Computed values

Ca2MgMnSe4 in P2/m, at 600 K by r²SCAN → phonon thermal conductivity along the a axis 1.8 W/(m K), b-direction phonon thermal conductivity k_ph 1.6 W/(m K), κ_L along c 1.7 W/(m K)
triclinic C16H10AgF6N4O2Sb in P-1 by r2SCAN+rVV10 → mean Ag Bader volume 19.2 Å3, mean Sb Bader volume 8.2 Å3, mean C Bader volume 10.4 Å3, mean O Bader volume 17.7 Å3, mean N Bader volume 15.9 Å3, mean H Bader volume 5.3 Å3
PbTi3O7 in P21/m, (100) surface by r²SCAN → surface energy 0.2 J/m2
tetragonal AlMn3Ti4 in P4/mmm by r²SCAN → shear modulus μ 66 GPa
tetragonal CaCl2CsH in P4/mmm by r2SCAN+rVV10 → electron band mass 0.71 m₀
tetragonal Ag2Ta3 in I4/mmm by r²SCAN → N(E) within ~0.2 eV of E_F 0.566 states/eV per atom
tetragonal Rh9RuTi2 in P4/mmm by r²SCAN → calculated VBM–CBM gap 0.0 eV
tetragonal As2Rb2SrYb in P-4m2 by r2SCAN+rVV10 → mean Rb Bader volume 33.9 Å3, mean Sr Bader volume 21.0 Å3, mean Yb Bader volume 21.8 Å3, mean As Bader volume 53.6 Å3
trigonal Bi4Ca3Cu2Zn2 in P-3m1 by r2SCAN+rVV10 → calcium 3d density of states at the Fermi energy per eV per calcium atom 0.006, copper 3d density of states at the Fermi energy per eV per copper atom 0.010, zinc 3d density of states at the Fermi energy per eV per zinc atom 0.001, bismuth 6s density of states at the Fermi energy per eV per bismuth atom 0.002, bismuth 6p density of states at the Fermi energy per eV per bismuth atom 0.031
orthorhombic La2Se4Sr in Pnma by r2SCAN+rVV10 → hole effective mass along [100] 0.62 m₀, b-axis hole effective mass 1.8 m₀, hole effective mass along c 2.0 m₀
tetragonal MnRuZn2 in P4/mmm by r²SCAN → V/N 14 Å3/atom
I-42d MgGeP2(001) on P-4m2 AlInP2(001) [zincblende (100)], fit 2 by r2SCAN+rVV10 → d_min across the interface 2.34 Å